F2Hg3S2 (I2_13) | HSE06+D3 | unit cell volume (Z = 4) 530.9 Å³ | volume per atom 18.96 Å³
Sr7LaIr4Nb4O24 (P1) | DFT (r2SCAN) | unit cell volume (40 atoms) 508.0 Å³ | volume per atom 12.70 Å³
Co2Pt (Cmcm) | HSE03 | unit cell volume (Z = 4) 161.9 Å³
SeTe3Zn4 (Cm) | DFT-LDA | unit cell volume 410.1 Å³ | number of atoms in the cell 16
La3ZnO (Imma) | DFT (r2SCAN) | unit cell volume 504.2 Å³ | number of formula units Z 4 | volume per atom 25.21 Å³
RhCuAl4 (C2/m) | DFT (r2SCAN) | unit cell volume (12 atoms) 168.3 Å³ | volume per atom 14.02 Å³
C4Cl3CoO4Pb (R3) | vdW-DF-C09 | unit cell volume (hexagonal axes, Z = 3) 707.0 Å³
Fe2P-type GePt2 | MS2 | unit cell volume 135.5 Å³ | number of formula units Z 3 | volume per atom 15.06 Å³